First-principles data

Within r²SCAN+rVV10, Ba2PtNi3 in R-3m is found to have a cell volume V (hexagonal axes, Z = 3) of 330.8 Å³.
Within DFT-r2SCAN, tetragonal LaCuOS in P4/nmm, No. 129 is found to have a cell volume V of 134.8 Å³ and a number of atoms in the cell of 8.
orthorhombic NaBiSe2 in Imma, No. 74 was studied in DFT-PBE, where its cell volume V equals 861.7 Å³ and its number of formula units Z equals 8.
β-In2Se3 in R-3m was studied in vdW-DF, where its cell volume V (hexagonal axes, 15 atoms) equals 432.2 Å³.